DFT results

| Crystal | Space group | Functional | Result |
|---|---|---|---|
| AgNiF6 | P-1 | r2SCAN+U | unit cell volume (Z = 1) 98.00 Å³ |
| Ni3Al7 | Im-3m | r2SCAN | unit cell volume 574.0 Å³; number of formula units Z 4 |
| monoclinic Cs2CoBr2F2 | C2/m, #12 | r2SCAN+U+rVV10 | unit cell volume 376.6 Å³; number of atoms in the cell 14 |
| orthorhombic SrLaVO4 | Cmmm, #65 | PBEsol | unit cell volume 366.4 Å³; number of formula units Z 4 |
| Tm3Co11B4 | P6/mmm | r2SCAN | unit cell volume 207.5 Å³; number of atoms in the cell 18; volume per atom 11.53 Å³ |
| cubic HfZrRu2 | Fm-3m, #225 | r2SCAN | unit cell volume 273.1 Å³; number of atoms in the cell 16; volume per atom 17.07 Å³ |
| rhombohedral Li2Ce4N4S3 | R-3m, #166 | r2SCAN+rVV10 | unit cell volume (hexagonal axes) 661.4 Å³; number of atoms in the cell 39 |
| alpha-Bi2O2(SeO3) | - | LDA | unit cell volume 970.2 Å³; number of atoms in the cell 64 |
| cubic Rb2CuInF6 | Fm-3m, #225 | r2SCAN | unit cell volume 633.0 Å³; number of atoms in the cell 40 |
| monoclinic GeSi2N4 | Pm, #6 | MACE-MPA-0 (machine-learned potential) | unit cell volume (Z = 2) 157.4 Å³ |
| Cu3Au-type PtCu3 | - | PBEsol | unit cell volume 49.17 Å³; number of formula units Z 1; volume per atom 12.29 Å³ |
| Ga3RhO6 | P21/c | r2SCAN | unit cell volume (40 atoms) 430.4 Å³; volume per atom 10.76 Å³ |